DFT results

r²SCAN run on LuPtAs (P6₃/mmc) finished: EFG Vzz (As) = -8.33 ×10²¹ V/m², (Vxx − Vyy)/Vzz at the As site = 0.00, magnitude of CQ(As) = 62.6 MHz, highest nuclear quadrupole resonance frequency of arsenic = 31.3 MHz